{"formula": "InPdPt", "sg": "C2/m", "xc": "HSE", "lowest zone-center optical phonon frequency (negative if imaginary) [cm^-1]": 71.21}
{"formula": "Ba2CdF6", "sg": "P-3m1", "xc": "GGA-PBEsol", "lowest zone-center optical phonon frequency (negative if imaginary) [cm^-1]": -127.0, "mean electronic dielectric constant ε_∞": 2.749, "directionally averaged long-wavelength refractive index": 1.658, "signed birefringence (n_ε − n_ω)": 0.010}